Calculations on Ba2SrYS4 (P2/m) with r2SCAN+rVV10 yield an interband contribution to ε2 at 0.5 eV of 0.08, an interband contribution to ε2 at 0.75 eV of 1.2, an interband contribution to ε2 at 1 eV of 0.76, an interband contribution to ε2 at 1.25 eV of 0.36, an interband contribution to ε2 at 1.5 eV of 0.23 and an interband contribution to ε2 at 2 eV of 0.17.